Computed values

r2SCAN run on C4 Sb1 Ti6 [Cmcm], recoil-free γ-ray resonance absorption by antimony-121 finished: Sb IS vs. InSb = 1.53 mm/s, Sb quadrupole interaction eQV_zz = -4.29 mm/s, principal EFG component Vzz at the Sb site = 9.79 ×10²¹ V/m², EFG asymmetry parameter η at the Sb site = 0.36
r2SCAN run on Ag6 Sb1 Zn1 [P-1], recoil-free γ-ray resonance absorption by antimony-121 finished: Sb IS vs. InSb = -1.32 mm/s, Sb quadrupole interaction eQV_zz = -3.77 mm/s, principal EFG component Vzz at the Sb site = 8.60 ×10²¹ V/m², EFG asymmetry parameter η at the Sb site = 0.28